Simulation summary

compound	symmetry	case	theory	remark	result
ordered TlCd0.5Zn0.5F3	P4/mmm	-	HSE06 hybrid DFT	-	theoretical band gap 5.13 eV
Hf1 Mg3 Zr2	I4/mmm	-3% isotropic strain within the (110) plane	optB88-vdW	-	theoretical band gap 0.00 eV
As4 Cr1 Ir3 La2	P-4m2	-	r2SCAN meta-GGA	-	states at the Fermi level per eV per atom of its element (La 5d) 0.40; states at the Fermi level per eV per atom of its element (La 4f) 0.10; states at the Fermi level per eV per atom of its element (Cr 3d) 0.46; states at the Fermi level per eV per atom of its element (Ir 5d) 0.38; states at the Fermi level per eV per atom of its element (As 4s) 0.035; states at the Fermi level per eV per atom of its element (As 4p) 0.22
Au1 La2 Sr1	P4mm	-	r2SCAN meta-GGA	-	elastic constant (C11) 57.3 GPa; elastic constant (C12) 13.3 GPa; elastic constant (C13) 14.4 GPa; elastic constant (C33) 38.3 GPa; elastic constant (C44) 15.3 GPa; elastic constant (C66) 13.3 GPa
Pr2(C2O4)3·6H2O	P-1	-	r²SCAN+rVV10	-	elastic constant (C11) 64.2 GPa; elastic constant (C12) 17.6 GPa; elastic constant (C13) 34.0 GPa; elastic constant (C22) 50.6 GPa; elastic constant (C23) 32.9 GPa; elastic constant (C33) 68.0 GPa
pyrophyllite dehydroxylate (Al2Si4O11)	-	Ti-on-Al substitution, growth conditions most conducive to defect formation	r²SCAN+rVV10 with HSE06 band edges	-	formation energy with Fermi level at valence band top (charge +1) -2.55 eV; formation energy with Fermi level at valence band top (charge -1) 6.96 eV; formation energy with Fermi level at valence band top (charge -2) 12.96 eV
Ga1 Mn1 Ru2	P4/mmm	-	r2SCAN meta-GGA	-	permittivity at 633 nm (ε1) -1.3; permittivity at 633 nm (ε2) 27
HgZn2S3	P21	-	r²SCAN+D3(BJ)	-	mean electron mass 0.16 electron masses
LiEu3SiO4Cl3	Pmna	-	r2SCAN meta-GGA	-	elastic constant (C44) 29.5 GPa; elastic constant (C55) 24.7 GPa; elastic constant (C66) 18.7 GPa
Cl2 Li5 N1	R-3m	mobile holes (h⁺)	HSE06 + SOC	-	Seebeck coefficient at 600 K (doping 1e+18 per cm³) 689 μV/K; Seebeck coefficient at 600 K (doping 1e+19 per cm³) 490 μV/K; Seebeck coefficient at 600 K (doping 1e+20 per cm³) 292 μV/K; Seebeck coefficient at 600 K (doping 1e+21 per cm³) 100 μV/K
Al5 As6 Ga1	P-4m2	Ge-on-Ga substitution, 1 of 4 replaced	HSE06 hybrid DFT	doubtful	net spin moment of the cell 0.500 μB; largest spin moment on one atom 0.084 μB
Cr1 Mn3 Nb12	Fm-3	-	r2SCAN meta-GGA	-	net moment 0.46 μB per atom